Calculated properties

Fe2Co2Ni3 (space group Cmmm) by PBEsol (remark: another spin order may be lower) -> magnetic moment 10.39 μB/formula unit
Gd2NiP2 (space group P63/mmc) by r²SCAN (remark: the magnetic order is undecided) -> net moment per formula unit 14.22 μB
Ir3Si (space group I4/mcm) by r²SCAN -> magnetic moment 0.00 μB per formula unit
La3MnSb5 (space group P63/mcm) by PBEsol -> magnetic moment per formula unit 3.37 μB
La6MnZnN2 (space group I4/mmm) by r²SCAN (remark: another spin order may be lower) -> magnetic moment per formula unit 2.06 μB
C5H6NO7V3 (space group P21) by r²SCAN+rVV10 -> net moment per formula unit 0.00 μB
V2CoNi5 (space group Pbam) by r²SCAN -> total spin moment 1.22 μB/formula unit
LaMn3AlN4 (space group P-4) by r²SCAN -> magnetic moment 0.00 μB per formula unit
L10 FePt (space group P4/mmm) by WC -> magnetic moment 3.21 μB/formula unit
hexagonal Bi2Ge2Te5 (space group P-3m1) by r²SCAN+rVV10 -> magnetic moment 0.00 μB/formula unit
Sr3FeNb2O9 (space group P-3m1) by HSE06 (remark: another spin order may be lower) -> net magnetic moment 4.00 μB/formula unit
Hf8TaTlGa2C6Bi2 (space group R-3m) by r²SCAN+rVV10 -> magnetic moment 0.00 μB/formula unit
Sr4RuO6 (space group R-3c) by r²SCAN -> net magnetic moment 0.00 μB/formula unit
Cs6Pb3SnTe (space group P63mc) by r²SCAN+rVV10 -> net moment per formula unit 0.00 μB
MnRhCoSi (space group F-43m) by PBEsol -> total spin moment 5.0 μB/formula unit
Sm3RhTe2 (space group C2/m) by r²SCAN (remark: 4f moments left out) -> magnetic moment 0.00 μB per formula unit
BaSr6Mg (space group Amm2) by r²SCAN -> total magnetic moment 0.15 μB per formula unit
ZrSc2Fe3Pt6 (space group C2/m) by HISS (remark: another spin order may be lower) -> magnetic moment 8.66 μB/formula unit
KPt2As2 (space group C2/m) by r²SCAN+rVV10 -> total magnetic moment per formula unit 0.00 μB
antiferroelectric NaCN by PBE -> net magnetic moment 0.00 μB/formula unit
BaSr5Sn3 (space group Imm2) by PBE -> total spin moment per formula unit 0.00 μB
TiAl (space group Fd-3m) by LDA -> magnetic moment 0.48 μB per formula unit
Na2PtSe2 (space group Cmmm) by r²SCAN+rVV10 -> magnetic moment 0.00 μB per formula unit
HfSnWSe6 (space group P3m1) by r²SCAN+rVV10 -> total spin moment 0.00 μB per formula unit
Ag8MnGa7O16 (space group C2/m) by HSE06 -> total magnetic moment 4.00 μB/formula unit
ZrTi3Mn8 (space group P3m1) by PBEsol -> total spin moment 0.00 μB per formula unit
InCr(BF4)F2 (space group P1) by r²SCAN+U -> magnetic moment 4.00 μB/formula unit
CsRaI3 (space group Cmcm) by r²SCAN+rVV10 -> magnetic moment 0.00 μB/formula unit
OsBe (space group Pm-3m) by r²SCAN -> magnetic moment 0.00 μB per formula unit
MgCo8Ru3 (space group P-3m1) by r²SCAN -> magnetic moment 16.57 μB per formula unit
Mn2PtPd3Ni6 (space group Pmm2) by LDA (remark: another spin order may be lower) -> magnetic moment 11.98 μB per formula unit
SrZrVGeO (space group P4/nmm) by r²SCAN -> total magnetic moment per formula unit 0.00 μB